DFT results

formula & symmetry & method & result \\
\hline
monoclinic PtAg$_4$Sn & C2/m, #12 & GAM & unit cell volume 227.0 Å³; number of formula units Z 2 \\
TaMoNiPt & Pmmm & r2SCAN+rVV10 & unit cell volume 58.27 Å³; number of atoms in the cell 4; volume per atom 14.57 Å³ \\
trigonal Ta$_3$Nb$_5$N$_8$ & P3m1, #156 & PET-OMat-S (machine-learned potential) & unit cell volume 176.7 Å³; number of atoms in the cell 16; volume per atom 11.05 Å³ \\
hexagonal NiFe$_2$Co & P$\bar{6}$m2, #187 & PET-OMat-S (machine-learned potential) & unit cell volume 44.81 Å³; number of atoms in the cell 4 \\
rhombohedral MgBi$_2$TiS$_6$ & R3, #146 & PBEsol & unit cell volume (hexagonal axes) 663.9 Å³; number of atoms in the cell 30 \\
tetragonal Tl$_2$InGaSe$_4$ & I$\bar{4}$2m, #121 & r2SCAN+rVV10 & unit cell volume 430.2 Å³; number of formula units Z 2 \\
triclinic Ag$_4$RuO$_5$ & P$\bar{1}$, #2 & r2SCAN & unit cell volume 273.4 Å³; number of atoms in the cell 20 \\
InAl3B2Sb6 & P3m1 & N12 & unit cell volume (12 atoms) 308.0 Å³; volume per atom 25.67 Å³ \\